Q: What does r²SCAN give for Co₂GaGe [P4/mmm]?
A: The magnetic moment per atom is 0.36 Bohr magnetons per atom.

Q: What does r²SCAN+rVV10 give for Ba4SbS2 [Cmcm]?
A: The magnetic moment per atom is 0.14 Bohr magnetons per atom.

Q: What does r²SCAN give for Fe₂Ni₅Zn [I4/mmm]?
A: The magnetic moment per atom is 1.04 Bohr magnetons per atom.

Task: estimate the PBEsol+SOC result for the Fe₃Sn(101̄0) surface [P6₃/mmc] (film 4.6 angstroms in thickness).
Answer: magnetic moment per atom 1.76 Bohr magnetons per atom

Task: estimate the r²SCAN result for KTl₂Pt₂Ir₃Te₁₀ [C2/m].
Answer: magnetic moment per atom 0.00 Bohr magnetons per atom

Task: estimate the r²SCAN result for Hf₅Nb₃ [P3m1].
Answer: magnetic moment per atom 0.00 Bohr magnetons per atom

Q: What does r²SCAN give for Cu4ZnFeGe2S8 [Amm2]?
A: The magnetic moment per atom is 0.00 Bohr magnetons per atom.

Q: What does r²SCAN give for TiMn₂Rh₃ [P4/mmm]?
A: The magnetic moment per atom is 0.00 Bohr magnetons per atom.

Task: estimate the r²SCAN result for FePd₆In [P4/mmm].
Answer: magnetic moment per atom 0.57 Bohr magnetons per atom

Task: estimate the BEEF-vdW result for C40 VSi2 [P6422].
Answer: magnetic moment per atom 0.00 Bohr magnetons per atom

Task: estimate the r²SCAN result for CoBe₂ [P6̄2m].
Answer: magnetic moment per atom 0.00 Bohr magnetons per atom

Q: What does r²SCAN give for La4Mg7Si6 [C2/m]?
A: The magnetic moment per atom is 0.04 Bohr magnetons per atom.

Task: estimate the r²SCAN result for LiHgPu₂O₈ [Cmmm].
Answer: magnetic moment per atom 0.25 Bohr magnetons per atom

Task: estimate the r²SCAN+U result for Ag₂FeF₅ [Immm].
Answer: magnetic moment per atom 0.00 Bohr magnetons per atom

Q: What does r²SCAN+U give for Ba₂NbVO₆ [I4/mmm]?
A: The magnetic moment per atom is 0.00 Bohr magnetons per atom.

Task: estimate the r²SCAN result for Li₄PtRuO₆ [C2].
Answer: magnetic moment per atom 0.00 Bohr magnetons per atom

Task: estimate the PBEsol result for Fe₆Co₂MnNi [P4mm].
Answer: magnetic moment per atom 1.99 Bohr magnetons per atom

Q: What does r²SCAN+rVV10 give for Ca2Bi2Se5 [P-3m1]?
A: The magnetic moment per atom is 0.00 Bohr magnetons per atom.

Task: estimate the r²SCANh result for Ag₃PdIn₂(SO₄)₆ [P1̄] (remark: the magnetic order is undecided).
Answer: magnetic moment per atom 0.03 Bohr magnetons per atom

Q: What does r²SCAN give for Nb₇Ge [F4₁32]?
A: The magnetic moment per atom is 0.00 Bohr magnetons per atom.

Task: estimate the r²SCAN result for Rb₄PaO₅ [I4] (remark: the magnetic order is undecided).
Answer: magnetic moment per atom 0.10 Bohr magnetons per atom

Q: What does r²SCAN give for Y₂MgO₄ [P2₁/c]?
A: The magnetic moment per atom is 0.00 Bohr magnetons per atom.

Q: What does r²SCAN give for a (101̄0) thin film of Ta₂Co₃Sn (thickness ≈ 13 Å, indices referred to the ordered cell, Fe substituted for the outermost Co)?
A: The magnetic moment per atom is 1.07 Bohr magnetons per atom.

Task: estimate the HSE06 result for Ca4ScGa3O10 [P21/c].
Answer: magnetic moment per atom 0.00 Bohr magnetons per atom